{"compound": "Ta2Ru2CN", "space_group": "Pm", "method": "DFT-r2SCAN", "density [g/cm³]": 12.99, "mean distance to the nearest neighbour [Å]": 2.047, "lattice constant a [Å]": 4.863, "lattice constant b [Å]": 3.086, "lattice constant c [Å]": 5.421, "β of the conventional cell [°]": 112.0}
{"compound": "Ca₂RuH₆", "space_group": "Fm3̄m", "method": "DFT-r2SCAN", "density [g/cm³]": 3.35, "energy above competing phases [meV/atom]": -265, "cohesive energy [eV/atom]": 3.43, "measured": "density 3.32 g/cm³ (fluorite-type metal lattice)"}
{"compound": "Ta₂Ru₃", "space_group": "C2/m", "method": "DFT-r2SCAN", "density [g/cm³]": 14.42, "energy above competing phases [meV/atom]": 23, "cohesive energy [eV/atom]": 7.36, "states at Fermi level [per eV per atom]": 0.40}
{"compound": "AlSiCN", "space_group": "P3m1", "method": "DFT-r2SCAN", "density [g/cm³]": 3.25, "energy above competing phases [meV/atom]": 40, "cohesive energy [eV/atom]": 6.09}
{"compound": "Ti₄N", "space_group": "C2/m", "method": "DFT-r2SCAN", "density [g/cm³]": 4.71, "energy above competing phases [meV/atom]": 14, "cohesive energy [eV/atom]": 5.57, "states at Fermi level [per eV per atom]": 0.48}
{"compound": "La₄W₃N₁₀", "space_group": "I4/mmm", "method": "DFT-r2SCAN", "density [g/cm³]": 9.06}
{"compound": "ScSi₂", "space_group": "I4₁/amd", "method": "DFT-r2SCAN", "density [g/cm³]": 3.32, "energy above competing phases [meV/atom]": 76, "cohesive energy [eV/atom]": 4.96, "states at Fermi level [per eV per atom]": 0.40}
{"compound": "OsInO₄", "space_group": "P2₁/c", "method": "DFT-r2SCAN", "density [g/cm³]": 8.538, "mean distance to the nearest neighbour [Å]": 1.982, "lattice constant a [Å]": 5.742, "lattice constant b [Å]": 4.732, "lattice constant c [Å]": 5.635, "β of the conventional cell [°]": 110.3}
{"compound": "ZnNi₂O₄", "space_group": "I4₁/a", "method": "DFT-PBEsol", "density [g/cm³]": 6.04, "energy above competing phases [meV/atom]": -1, "states at Fermi level [per eV per atom]": 0.41}
{"compound": "Ti7Mn8AlH2", "space_group": "P4/mmm", "method": "DFT-r2SCAN", "density [g/cm³]": 5.73, "cohesive energy [eV/atom]": 3.91, "states at Fermi level [per eV per atom]": 0.80}
{"compound": "melt-quenched amorphous Sb₀.₃₆Se₀.₃₃Ge₀.₃₁", "method": "r2SCAN+rVV10", "remark": "a learned potential made the glass", "density [g/cm³]": 5.348, "Young's modulus [GPa]": 31.739, "mean coordination": 3.077, "mean bond length [Å]": 2.628, "formation energy [eV/atom]": -0.022}
{"compound": "Ru₇B₃", "space_group": "P6₃mc", "method": "DFT-r2SCAN", "density [g/cm³]": 10.84, "cohesive energy [eV/atom]": 6.41, "states at Fermi level [per eV per atom]": 0.812, "measured": "density 10.789 g/cm³ (X-ray)"}
{"compound": "Ti₃Ru₂", "space_group": "P4/mmm", "method": "DFT-r2SCAN", "density [g/cm³]": 7.69, "energy above competing phases [meV/atom]": 25, "cohesive energy [eV/atom]": 5.99, "states at Fermi level [per eV per atom]": 0.63}
{"compound": "YAlN₂", "space_group": "Pmc2₁", "method": "DFT-r2SCAN", "density [g/cm³]": 4.32, "energy above competing phases [meV/atom]": 234, "cohesive energy [eV/atom]": 5.88}
{"compound": "La₅NiZn₄", "space_group": "P4/mmm", "method": "DFT-r2SCAN", "density [g/cm³]": 6.60}
{"compound": "ErFe₃N₄", "space_group": "I4̄2m", "method": "DFT-r2SCAN", "density [g/cm³]": 7.65, "energy above competing phases [meV/atom]": 115, "states at Fermi level [per eV per atom]": 0.28}